Calculated properties

1. LaAgAl3 (space group I-4m2, no. 119): DFT (r2SCAN) energy of formation -0.45 eV/atom
2. GaSb/In0.1875Al0.8125As0.125Sb0.875 on GaSb(001): HSE06 + spin-orbit coupling electron barrier from the first layer into the second 0.441 eV, hole barrier from the first layer into the second 0.379 eV, theoretical first layer's gap 0.589 eV, theoretical second layer's gap 1.409 eV
3. HfNbBi (space group C2/m, no. 12): DFT (r2SCAN) field gradient Vzz (Hf) -9.75 ×10²¹ V/m², field gradient's asymmetry (Hf) 0.95, quadrupole coupling size (Hf) 794 MHz, highest NQR line (Hf) 154 MHz, field gradient Vzz (Nb) 6.22 ×10²¹ V/m², field gradient's asymmetry (Nb) 0.84
4. a-Fe-Co-B (32 at.% Co and 25 at.% B, balance Fe): DFT (r2SCAN) (remark: a learned potential made the glass) harmonic heat capacity (500 K) 0.515 J/(g K), harmonic heat capacity (600 K) 0.525 J/(g K)
5. CaRhSi (space group P4/nmm, no. 129), indium atom occupying a silicon lattice site (In_Si), substitution level 1/8: hybrid DFT (HSE06) density of states within about 0.4 eV of the Fermi level 0.384 states/eV per atom
6. rock-salt YAs (space group Fm-3m, no. 225): DFT (r2SCAN) absorption of a small sphere in water (400 to 700 nm) 12 μm²/μm³, absorption of a small sphere in water (700 to 1350 nm) 3.7 μm²/μm³
7. HfSc3Ta4Ga4 (space group I4mm, no. 107), uniaxial strain ∥ [100]: -3%: DFT (PBEsol) lowest optical phonon at the zone centre (negative if imaginary) 41.01 cm⁻¹
8. PaSc2Os3 (space group P-3m1, no. 164): DFT (r2SCAN) mean interband ε2 from 800 to 2500 nm 23